Computed values

[GGA-PBEsol] SrMgGe (No. 62): energy of formation = -0.57 eV per atom
[GGA-PBEsol] Hf2PdNi3Al2 (No. 156): elastic constant C33 = 265.1 GPa, elastic constant C44 = 62.61 GPa, Poisson's ratio (Hill average) = 0.325, longitudinal speed of sound in a polycrystal = 5.127 km/s, transverse speed of sound in a polycrystal = 2.611 km/s, elastic Debye temperature = 355.6 K
[r2SCAN with spin–orbit coupling] Cd4Al6O12S (No. 217), mobile electrons: Seebeck coefficient at 600 K (doping 1e+18 per cm³) = -465 μV/K, Seebeck coefficient at 600 K (doping 1e+19 per cm³) = -271 μV/K, Seebeck coefficient at 600 K (doping 1e+20 per cm³) = -105 μV/K
[r2SCAN+rVV10 shifted to the HSE06 gap] Fr2AuBr (R-3m): onset of direct absorption at 1 per μm = 3.54 eV, calculated onset above band gap = 0.47 eV, onset of direct absorption at 10 per μm = 3.72 eV, direct absorption at 589 nm = 0.00 per μm, efficiency of an ideal solar cell 0.5 μm thick by direct absorption = 1.0 %
[r2SCAN+rVV10] film of I-42d AgInTe2(001) on Fd-3m Ge(100): shortest distance across = 2.66 Å
[r2SCAN+rVV10 shifted to the HSE06 gap] Bi2OS2 (No. 129): refractive index at 589 nm (across c) = 4.80, refractive index at 589 nm (along c) = 3.51
[r²SCAN] YSc4Mg2 (No. 65): plasma frequency = 2.16 eV, rms Fermi velocity = 2.38 ×10⁵ m/s, resistivity times mean free path = 26.6 ×10⁻¹⁶ Ω m², lowest plasma frequency = 1.36 eV, highest plasma frequency = 2.70 eV, resistivity times mean free path along best axis = 17.8 ×10⁻¹⁶ Ω m²
[r2SCAN+U] Y5Mo2O12 (No. 5): percent change of axes for 1 percent of volume (a) = 0.29, percent change of axes for 1 percent of volume (b) = 0.40, percent change of axes for 1 percent of volume (c) = 0.30
[r²SCAN] ScHf2Co4Si4 (No. 71): shear modulus = 116 GPa, Young's modulus = 286 GPa, Poisson ratio = 0.23, density = 8.19 g/cm³, hydrostatic bulk modulus = 176 GPa, universal anisotropy index = 0.14
[GGA-PBEsol] Ba5Sb2P2 (No. 9): highest zone-centre vibration of the computed cell = 270.3 cm⁻¹, energy of mixing from Ba5P4 and Ba5Sb4 in the Cmce structure = 30.11 meV/atom, hole mass (harmonic mean over directions) = 0.524 m_e
[r2SCAN+rVV10 with HSE06 band edges] Ni(111) on Si2N2O(010) (sinoite structure): electron barrier = 4.06 eV
[r²SCAN] gamma′-vanadium pentoxide: mean Bader basin volume (V) = 7.2 Å³, mean Bader basin volume (O) = 16.4 Å³
[r2SCAN+U] vanadyl molybdate (No. 8), at 600 K: cubic forces at classical thermal displacements percent of harmonic = 22, four phonon percent of heat carrying phonons scattering = 17, tunnelling percent of conductivity = 15
[SevenNet-0 (machine-learned potential)] AgZn2InO4 (I-42m): volume = 14.5 Å³ per atom
[r2SCAN+rVV10] ditellurium iodide (No. 62): energy of formation = -0.07 eV per atom
[r2SCAN+rVV10] K3CeBi2Se6 (No. 12): energy above hull = 0.0 meV/atom, cohesive energy = 3.66 eV/atom, density = 5.24 g/cm³, formation energy with spin-orbit coupling = -1.243 eV/atom